According to DFT (PBEsol), Co$_2$SeS in P-3m1, trigonal has a volume of the unit cell of 206.6 Å³ and a number of formula units Z of 4. According to HSE06 hybrid DFT, rhombohedral perovskite NbKO$_3$ has a volume of the unit cell (hexagonal axes, 15 atoms) of 194.5 Å³. At the r2SCAN+D3(BJ) level, ZrHf2C2 in Immm shows a volume of the unit cell of 150.6 Å³ and a number of atoms in the cell of 10. At the DFT-LDA level, Sr$_2$Cl$_3$I in P-6m2, hexagonal shows a volume of the unit cell of 240.2 Å³ and a number of formula units Z of 1. According to rigid-ion Morse (force field), SnTiSr$_2$O$_6$ in P4/mmm, tetragonal has a volume of the unit cell (10 atoms) of 127.8 Å³. According to DFT-LDA, Al$_5$Ga$_2$As$_5$Sb$_2$ in R3m, rhombohedral has a volume of the unit cell (hexagonal axes) of 1010 Å³ and a number of formula units Z of 3. According to DFT (PBEsol), Ni$_2$Sc$_4$In$_3$Mg in Amm2, orthorhombic has a volume of the unit cell of 389.2 Å³ and a number of atoms in the cell of 20. According to HSE06+D3, GaAlTe2 in R3m has a volume of the unit cell (hexagonal axes) of 347.0 Å³ and a number of atoms in the cell of 12. At the DFT (PBEsol) level, GaRu$_4$Sc$_5$ in P4/mmm, tetragonal shows a volume of the unit cell (Z = 1) of 163.6 Å³. At the MACE-MPA-0 (machine-learned potential) level, B2 RhY in Pm-3m, cubic shows a volume of the unit cell (Z = 1) of 40.70 Å³. At the DFT (PBEsol) level, Zr$_3$HfO$_8$ in C2/c, monoclinic shows a volume of the unit cell of 529.0 Å³ and a number of formula units Z of 4. At the HISS level, Ag$_2$Zr$_3$Hf in P4mm, tetragonal shows a volume of the unit cell of 128.0 Å³ and a number of atoms in the cell of 6. According to DFT-LDA, orthorhombic CuGeO3 in Pmma has a volume of the unit cell (Z = 2) of 113.6 Å³ and a volume per atom of 11.36 Å³. At the DFT (PBEsol) level, Au$_6$SbAsO$_8$ in P23, cubic shows a volume of the unit cell (Z = 1) of 229.7 Å³. According to DFT (PBEsol), BiIn in Fm-3m, cubic has a volume of the unit cell (8 atoms) of 238.6 Å³. According to r2SCAN meta-GGA, Ga$_2$Ba$_3$ in Cmmm, orthorhombic has a volume of the unit cell (10 atoms) of 403.0 Å³. At the r2SCAN meta-GGA level, SrCu4Sn2 in I4/mcm shows a volume of the unit cell (Z = 4) of 518.2 Å³ and a volume per atom of 18.51 Å³. According to r2SCAN meta-GGA, Sc$_4$SiS$_2$ in Cmmm, orthorhombic has a volume of the unit cell of 284.1 Å³ and a number of atoms in the cell of 14. According to DFT (PBEsol), Ba3CaS4 in I4/mmm has a volume of the unit cell of 474.0 Å³ and a number of atoms in the cell of 16. At the DFT (PBEsol) level, Nb$_2$Ta$_3$VC$_3$ in P3m1, trigonal shows a volume of the unit cell of 118.9 Å³, a number of atoms in the cell of 9 and a volume per atom of 13.22 Å³. At the r2SCAN+rVV10 level, Ba$_4$N$_2$BrCl in R-3m, rhombohedral shows a volume of the unit cell (hexagonal axes) of 672.5 Å³, a number of formula units Z of 3 and a volume per atom of 28.02 Å³. At the DFT (PBEsol) level, In2Al2PSb3 in Cm shows a volume of the unit cell (16 atoms) of 469.3 Å³. At the HSEsol level, GaZnNb$_4$C$_2$ in P-6m2, hexagonal shows a volume of the unit cell (Z = 1) of 113.1 Å³ and a volume per atom of 14.13 Å³. According to AM05, GaBN$_2$ in P-4m2, tetragonal has a volume of the unit cell of 33.73 Å³ and a number of atoms in the cell of 4. According to DFT-LDA, Ti$_3$HfSe$_8$ in P-3m1, trigonal has a volume of the unit cell (12 atoms) of 248.6 Å³. At the HSE06 hybrid DFT level, Nb$_4$Sr$_2$Ba$_3$O$_{15}$ in P3m1, trigonal shows a volume of the unit cell (24 atoms) of 333.1 Å³. At the DFT-LDA level, Zr$_2$Ge in I4/mcm, tetragonal shows a volume of the unit cell of 228.3 Å³ and a number of formula units Z of 4. According to CHGNet 0.3.0 (machine-learned potential), NbWO$_4$ in Cmmm, orthorhombic (remark: doubtful: it relaxed to a cell whose proportions differ from the given one's by over 8%) has a volume of the unit cell of 150.9 Å³ and a number of atoms in the cell of 12. At the CHGNet 0.3.0 (machine-learned potential) level, GaNiGe$_2$O$_6$ in R3, rhombohedral shows a volume of the unit cell (hexagonal axes) of 313.6 Å³, a number of atoms in the cell of 30 and a volume per atom of 10.45 Å³. According to r2SCAN+rVV10, Bi$_4$CuPt$_4$ in P-6m2, hexagonal has a volume of the unit cell (Z = 1) of 191.0 Å³. According to r2SCAN meta-GGA, Ga$_2$AgMo in P4/mmm, tetragonal has a volume of the unit cell of 61.46 Å³ and a number of atoms in the cell of 4. At the r2SCAN meta-GGA level, Hg$_4$S$_3$Te in Cm, monoclinic shows a volume of the unit cell of 450.2 Å³ and a number of atoms in the cell of 16.